Simulation summary

| compound | symmetry | theory | weighted surface energy γ̄ (Wulff shape) [J/m^2] | Wulff area fraction of the main facet family [%] | ECS flatness | particle elongation (Gibbs–Wulff construction) | particle sphericity from the Wulff construction | formation energy of a 5 nm nanoparticle [eV per atom] |
|---|---|---|---|---|---|---|---|---|
| Ta5Si11 | C222 | r²SCAN | 1.37 | 51 | 2.31 | 1 | 0.82 | -0.177 |